Computed values

We ran DFT (PBEsol) on Sb substituting for Sn (Sb_Sn) in V₆SnGe (Pm-3) (sublattice concentration 1/4) and found that its density of states within about 0.4 eV of the Fermi level is 1.266 states/eV per atom. When a neutral La vacancy in La2Pd4Sb3As (P-4m2) (30-atom cell) is calculated with hybrid DFT (HSE06), the density of states within about 0.4 eV of the Fermi level is 0.370 states/eV per atom. When Y₂PdPb (P2₁/m) is calculated with SCAN, the density of states within about 0.4 eV of the Fermi level is 0.417 states/eV per atom. When TaNb₅C₆ (R32) is calculated with DFT (r2SCAN), the density of states within about 0.4 eV of the Fermi level is 0.410 states/eV per atom. When V₁₂AuSi₃ (Pmmm) is calculated with SG4, the density of states within about 0.4 eV of the Fermi level is 1.212 states/eV per atom. When Cd substituting for Zn (Cd_Zn) in AgZn₄In (F-43m) (sublattice concentration 1/16) is calculated with DFT (PBEsol) (remark: doubtful), the density of states within about 0.4 eV of the Fermi level is 0.278 states/eV per atom. We ran DFT (PBEsol) on FePdPt2Ni4 (P-4m2) and found that its density of states within about 0.4 eV of the Fermi level is 1.208 states/eV per atom, its spin polarisation near the Fermi level is -40.23 % and its largest spin moment on one atom is 2.900 μB. We ran DFT (PBEsol) on B substituting for C (B_C) (next to 6 Ti) in Zr₂WTi₂C₅ (R-3m) (sublattice concentration 1/20) and found that its density of states within about 0.4 eV of the Fermi level is 0.263 states/eV per atom.